With r²SCAN, we obtain for the Ni-Au compound Ni4Au3 (I4/mmm, tetragonal) (remark: doubtful) a cell volume V (Z = 2) of 190.3 Å³.
With HSE12s, we obtain for Ta2NbWMo2 (Cmmm) a cell volume V of 198.3 Å³ and a number of atoms in the cell of 12.